crystal	symmetry	system	theory	remark	result
h-BN	P63/mmc	Al on B's site next to a vacancy of N	HSE	Al_B–v_N(-1) has rearranged away from the named sites; some electrons of Al_B(-2) may be the host's own	association energy (Fermi energy at the conduction band edge, energy cost of separating the pair) 2.66 eV
β-Si3N4	P63/m	C on Si's site next to interstitial O	HSE	some electrons of C_Si–O_i(-6) may be the host's own; C_Si–O_i(-6) may not be converged; C_Si–O_i can rearrange into a lower defect; C_Si(-4) can rearrange into a lower defect; some electrons of C_Si(-4) may be the host's own; C_Si(-4) may not be converged; the host may rearrange around O_i(-2)	association energy ((C<sub>Si</sub>–O<sub>i</sub>)<sup>6-</sup> from C<sub>Si</sub><sup>4-</sup> + O<sub>i</sub><sup>2-</sup>, energy cost of separating the pair) -1.64 eV
monoclinic hafnia	P2<sub>1</sub>/c	Li–C complex (Li<sub>i</sub>–C<sub>O</sub>)	HSE	C_O–Li_i(+5) may not be converged	association energy ((C<sub>O</sub>–Li<sub>i</sub>)<sup>5+</sup> from C<sub>O</sub><sup>4+</sup> + Li<sub>i</sub><sup>+</sup>, energy cost of separating the pair) -0.46 eV
ordered Hf<sub>0.5</sub>Zr<sub>0.5</sub>O<sub>2</sub>	Pc	Y–Ga complex (YZr–GaHf), an ordered alloy	HSE	Ga_Hf–Y_Zr(-4) can rearrange into a lower defect; some electrons of Ga_Hf–Y_Zr(-4) may be the host's own; the host may rearrange around Ga_Hf–Y_Zr(-4); some electrons of Ga_Hf(-3) may be the host's own; the host may rearrange around Ga_Hf(-3)	association energy ((Ga<sub>Hf</sub>–Y<sub>Zr</sub>)<sup>4-</sup> from Ga<sub>Hf</sub><sup>3-</sup> + Y<sub>Zr</sub><sup>-</sup>, energy cost of separating the pair) -0.39 eV